DFT results

With r2SCAN, we obtain for ZrFeSn (P-62m) a sizes of spin moments (with spin-orbit coupling, Zr) of 0.11 μB.
With r2SCAN+U, we obtain for FeO8SbSr4 (Cmmm) (remark: has imaginary modes; without LO-TO splitting) a highest zone-center phonon frequency of 777 cm-1.